Computed values

| crystal | symmetry | functional | total spin moment [μB per formula unit] |
|---|---|---|---|
| cubic Ba4Sb3 | I-43d | r2SCAN+rVV10 | 0.00 |